With r²SCAN, we obtain for AuNi4Ho in No. 216 a shear modulus of 74.2 GPa, a Young's modulus of 194 GPa, a Poisson ratio of 0.30, a density of 12.1 g/cm³, a hydrostatic bulk modulus of 165 GPa and a universal anisotropy index of 0.04.
Calculations on Sc4SeS3 in Cmmm with r²SCAN yield a shear modulus of 55 GPa and a Young's modulus of 140 GPa.
With r²SCAN, we obtain for Co2Ca2Ge2N in No. 12 a shear modulus of 52.4 GPa, a Young's modulus of 130 GPa, a Poisson ratio of 0.24, a density of 5.19 g/cm³, a hydrostatic bulk modulus of 82.4 GPa and a universal anisotropy index of 0.71.
Calculations on KPd2O3 in R-3m with r²SCAN yield a shear modulus of 30.8 GPa, a Young's modulus of 80.7 GPa, a Poisson ratio of 0.31, a density of 5.00 g/cm³, a hydrostatic bulk modulus of 68.0 GPa and a universal anisotropy index of 1.3.
With r2SCAN+rVV10, we obtain for K2AuAsS4 in P21/m a shear modulus of 10 GPa and a Young's modulus of 25 GPa.
With r²SCAN, we obtain for Sn7Ti3O20 in No. 65 a shear modulus of 104 GPa, a Young's modulus of 268 GPa, a Poisson ratio of 0.29, a density of 6.18 g/cm³, a hydrostatic bulk modulus of 212 GPa and a universal anisotropy index of 1.5.
Calculations on Na2HgGeSe4 in I-4 with r²SCAN yield a shear modulus of 7 GPa and a Young's modulus of 19 GPa.
Calculations on AlInAu2Pd2Hf2 in No. 115 with r²SCAN yield a shear modulus of 28.6 GPa, a Young's modulus of 80.9 GPa, a Poisson ratio of 0.41, a density of 13 g/cm³, a hydrostatic bulk modulus of 157 GPa and a universal anisotropy index of 4.2.
Calculations on NdTh8 in I4/mmm with r²SCAN yield a shear modulus of 37 GPa and a Young's modulus of 90 GPa.
Calculations on Th2SiN2 in No. 139 with r²SCAN yield a shear modulus of 30 GPa and a Young's modulus of 79 GPa.
Calculations on Ga3AgCu4Y2 in No. 115 with r²SCAN yield a shear modulus of 27.5 GPa, a Young's modulus of 75.7 GPa, a Poisson ratio of 0.38, a density of 7.22 g/cm³, a hydrostatic bulk modulus of 101 GPa and a universal anisotropy index of 0.67.
Calculations on Sc3Ir2 in I4/mmm with r2SCAN+rVV10 yield a shear modulus of 57 GPa and a Young's modulus of 145 GPa.
With r²SCAN, we obtain for InIrRhSc in No. 216 a shear modulus of 82.0 GPa, a Young's modulus of 213 GPa, a Poisson ratio of 0.30, a density of 11.5 g/cm³, a hydrostatic bulk modulus of 179 GPa and a universal anisotropy index of 0.37.
With r²SCAN, we obtain for MgZnSeS in P3m1 a shear modulus of 23.5 GPa, a Young's modulus of 62.5 GPa, a Poisson ratio of 0.33, a density of 3.66 g/cm³, a hydrostatic bulk modulus of 61.6 GPa and a universal anisotropy index of 0.22.
With r²SCAN, we obtain for Sb4Te2Se in No. 166 a shear modulus of 15 GPa and a Young's modulus of 37 GPa.
With r²SCAN, we obtain for Fe3B in Cmcm a shear modulus of 109 GPa, a Young's modulus of 279 GPa, a Poisson ratio of 0.28, a density of 7.46 g/cm³, a hydrostatic bulk modulus of 212 GPa and a universal anisotropy index of 0.50. Measurements on Fe3B (phase not stated) find a density of 7.383 g/cm³ (X-ray). Measurements on Fe3B (amorphous) find a Young's modulus of 175.5 GPa (293 K) and a Poisson's ratio of 0.32 (293 K).